DFT results

TaMoMn4 (F-43m, #216) by DFT (r2SCAN) => partial DOS of Ta 5d states at E_F per eV and Ta atom 1.29, partial DOS of Mo 4d states at E_F per eV and Mo atom 0.74, partial DOS of Mn 3d states at E_F per eV and Mn atom 0.88
Ba2CrN3 (P-1, #2) by DFT (r2SCAN) => electron polaron coupling constant α 1.90, binding energy of the electron polaron 74 meV, electron polaron mass 1.4 m0, effective longitudinal optical phonon frequency 38 meV
CsSm2AgS4 (Cmcm, #63) by r2SCAN+rVV10 => 5p orbital population per Cs atom (occupied states) 6.0, occupied Cs 5p band centre relative to the VBM -7.66 eV, 4d orbital population per Ag atom (occupied states) 9.7, occupied Ag 4d band centre relative to the VBM -3.64 eV, 5d orbital population per Sm atom (occupied states) 1.8, 3p orbital population per S atom (occupied states) 4.9
Sc2Cu4Ga3 (Cmce, #64) by DFT (r2SCAN) => Sc-site V_zz 2.12 ×10²¹ V/m², EFG asymmetry (Sc) 0.45, abs(C_Q) for Sc 11.3 MHz, highest nuclear quadrupole resonance frequency of scandium 2.37 MHz
TaPt3Cu (C2/c, #15) by DFT (r2SCAN) => real part of the dielectric function at 633 nm 6.8, imaginary relative permittivity (2nk) at 633 nm 27
TiCl2 (Pc, #7) by r2SCAN+U+rVV10 => electron effective mass along the c axis 1.8 m0, b-axis electron effective mass 6.7 m0, m_e* (⊥ bc) 18 m0
Li4OBr2 (I4/mmm), +1% biaxial strain in the (110) plane by revTPSS => calculated smallest direct gap 5.107 eV
CoPt6Ge (Fmmm, #69) by DFT (r2SCAN) => magnitude of m_s(Co) with SOC 2.07 μ_B
SrAuAl4 (Cmcm) by DFT (r2SCAN) => C44 43.5 GPa, C55 64.0 GPa, C66 44.6 GPa
Sr2MnSb2 (Pnma, #62) by r2SCAN+rVV10 => electron density-of-states effective mass 1.9 m0, effective density of states in the conduction band at room temperature 6.6e+19 cm^-3, splitting between the lowest CB and the next like-spin CB 0.00 eV, hole effective mass m_h* 1.2 m0, m_dh* 1.4 m0, effective density of states at the valence band edge at room temperature 4.3e+19 cm^-3
Cd2ZnSe2S (Cm, #8) by DFT (r2SCAN) => formation energy per atom -0.81 eV/atom
Cr2Ti5O13 (P-1, #2) by r2SCAN+U shifted to the HSE06 gap => photon energy at which the direct absorption coefficient reaches 1 μm⁻¹ 3.06 eV, calculated absorption edge offset above E_g 0.25 eV, photon energy at which the direct absorption coefficient reaches 10 μm⁻¹ 3.71 eV, direct-transition absorption coefficient α(589 nm) 0.00 per μm, maximum theoretical PV efficiency for a 0.5-micrometer-thick absorber (direct absorption only) 4.0 %
alpha-ThSi2-type LaGe2 (I41/amd), +1% uniaxial strain along [001] by DFT (LDA) (remark: doubtful) => near-Fermi-level density of states (DOS, window half-width ≈ 0.2 eV) 0.391 states/eV per atom
MnP2O7 (P-1) by r2SCAN+U => average phonon frequency of the Mn atoms 351 1/cm, average phonon frequency of the P atoms 631 1/cm, average phonon frequency of the O atoms 537 1/cm
SrY2Si3O10 (P2_1/m, #11) by DFT (r2SCAN) => effective hole mass along a direction tilted 19° from the c axis 3.2 m0, hole effective mass along [010] 6.8 m0, m_h* (19° from a*) 10 m0
Sr2Mg2Pd2SnGe3 (C2) by DFT (PBEsol) => V/N 21.4 Å³ per atom
ferroelectric orthorhombic HfO2, oxygen–hafnium divacancy (VO–VHf) by DFT (r2SCAN) => trap level E_t − E_v (2−/3−) 4.27 eV
ScHf3N (Pmn21), Hf 4f core level, reference: hafnium, in space group 194 by DFT (r2SCAN) => binding energy below the Fermi energy 13.95 eV, core-level shift -0.25 eV, initial-state CLS -0.33 eV, final-state contribution to the core-level shift 0.08 eV
KTlO2 (R-3m, #166), substitutional nitrogen impurity at the oxygen site (NO) by r2SCAN with HSE06 band edges => number of unpaired electrons per defect of charge +3 2, number of unpaired electrons per defect of charge +2 1, number of unpaired electrons per defect of charge +1 0.00, number of unpaired electrons per defect of charge 0 1, number of unpaired electrons per defect of charge -1 0.00
I41/amd YSi2(103) on Pnnm InS(010) by r2SCAN+rVV10 with HSE06 band edges (remark: this method failed a lab check: a barrier's change between two metals on one substrate) => E_c − E_F at the interface 0.62 eV, E_F − E_v at the interface 1.27 eV
cubic PtAl(100)/cubic MgO(100) by r2SCAN+rVV10 (remark: this method failed a lab check: work of separation) => ideal work of separation 0.92 J m-2
Tm5Rh4Ge10 (P4/mbm) by DFT (r2SCAN) => modulus of rigidity 55 GPa, Young modulus 144 GPa
NiCu2 (P-3m1, #164) by r2SCAN+rVV10 => incompressibility 192 GPa
Cd(0001) deposited on β-YF3-type YF3(010) by r2SCAN+rVV10 with HSE06 band edges => E_c − E_F at the interface 3.34 eV
MgPd5Se (P4/mmm, #123) by PET-OMat-S (machine-learned potential) => lowest zone-center optical phonon frequency (negative if imaginary) 84.03 1/cm
Y4SnTe4 (C2/m, #12) by r2SCAN + spin-orbit coupling (remark: The undoped crystal's own electrons and holes change the coefficient by 10 μV/K or more up to 10²⁰ per cm³ at 300 K, up to 10²⁰ at 600 K and up to 10²⁰ at 900 K, and the second set's often at heavier doping and lower temperature too. Those values, of which some even have their sign reversed, hang on the overlap, and on giving electrons and holes the same relaxation time. r2SCAN can close a real gap. HSE06 gives these bands no gap) => Seebeck coefficient α (undoped, direction of maximum σ, T = 300 K) -26 μV/K, Seebeck coefficient α (undoped, direction of maximum σ, T = 600 K) -34 μV/K, Seebeck coefficient α (undoped, direction of maximum σ, T = 900 K) -33 μV/K, intrinsic thermopower along the second most conductive direction at room temperature -37 μV/K, intrinsic thermopower along the second most conductive direction at 600 K -56 μV/K, intrinsic thermopower along the second most conductive direction at 900 K -69 μV/K
MnAu6Zn (Cmcm, #63) by DFT (r2SCAN) => largest atomic magnetic moment 4.35 μ_B, net magnetization 0.00 T, magnitude of the spin polarization at the Fermi level 0.00 %, E(lowest non-FM order) − E(FM) -58 meV per magnetic atom
Ag2CuPSe4 (I-4, #82) by PET-MAD-S 1.6 (machine-learned potential) => lowest zone-center optical phonon frequency (negative if imaginary) 14.76 1/cm
KSc3Cr2O8(OH)6 (R-3m, #166) by DFT (r2SCAN) => shortest O–H distance 0.97 Å, shortest Cr–O distance 1.62 Å, shortest Sc–O distance 2.09 Å, shortest K–O distance 2.93 Å
orthorhombic YGe(001)/hexagonal Ru(10-10) by r2SCAN+rVV10 => ideal work of separation 3.43 J m-2, minimum atom–atom distance between film and substrate 2.49 Å, ΔΦ (YGe relative to Ru) -1.60 eV
KBBr4 (Pmn2_1, #31) by r2SCAN+rVV10 => calculated direct band gap 5.13 eV
(032)-oriented Ni13Pt2 surface (P-1, #2) by DFT (r2SCAN) => vacuum work function 4.83 eV